Simulation summary

[DFT (r2SCAN)] Pd2SrBaB2N2 (P4/nmm): total magnetic moment = 0.00 μB per formula unit
[DFT (PBEsol)] MoSc2 (P4/nmm): net moment = 0.00 μB/formula unit
[DFT (r2SCAN)] FeNi8 (C2/m): net moment per formula unit = 8.65 μB
[DFT (r2SCAN)] AlZr5 (P-6m2): magnetic moment = 0.00 μB per formula unit
[DFT (PBE)] AlScN2 (R-3m): magnetic moment = 0.00 μB/formula unit
[r²SCAN+U] CaFe3Ti4O12 (R3) (remark: the magnetic order is undecided): magnetic moment = 12.0 μB per formula unit
[hybrid DFT (HSE06)] UCs2Cl6 (P-3m1): magnetic moment = 2.00 μB/formula unit
[HSEsol] InAl(BO3)2 (R-3): total spin moment = 0.00 μB/formula unit
[HSE12] InAgTi (C2/m) (remark: another spin order may be lower): total magnetic moment per formula unit = 1.29 μB
[r²SCAN+rVV10] ZrCaK2Se4 (C2/c): magnetic moment per formula unit = 0.00 μB
[DFT (PBE)] ScLaSrO4 (Aem2): total magnetic moment = 0.00 μB/formula unit
[WC] Cr4Sn2CN (P-3m1) (remark: another spin order may be lower): net moment = 4.00 μB/formula unit
[DFT (r2SCAN)] Co3SeS5 (P21): magnetic moment = 3.00 μB/formula unit
[DFT (r2SCAN)] V3Cd3RbO11 (P21/c): magnetic moment per formula unit = 0.00 μB
[DFT (r2SCAN)] Li2AcCu9 (P4/mbm): magnetic moment = 0.00 μB/formula unit
[DFT (r2SCAN)] Sr2Ge (Fm-3m): total magnetic moment = 0.00 μB per formula unit